Calculations on HgP₂ [No. 160] with r2SCAN+rVV10 yield a mean Bader basin volume (Hg) of 28.8 Å³ and a mean Bader basin volume (P) of 19.7 Å³.
With PBEsol, we obtain for AuZnAl₄ [No. 141] a lowest optical phonon at the zone centre (negative if imaginary) of 90.99 cm⁻¹, a resistivity from phonons at 300 K (in the basal plane) of 7.919 μΩ cm, a resistivity from phonons at 300 K (along c) of 7.330 μΩ cm, an electron-phonon coupling constant λ of 0.270 and an electrons' mean free path at 300 K of 21.57 nm.
Calculations on the (100) surface of ordered Mg₀.₆Hg₀.₄Se [No. 119] (4.3 Å film) with BLYP+D3(BJ) yield a surface ionization energy of 5.36 eV.
Calculations on GeSbS [No. 52] (at 600 K) with r2SCAN+rVV10 yield a frequency below which heat is carried (50%) of 23 cm-1 and a frequency below which heat is carried (90%) of 69 cm-1.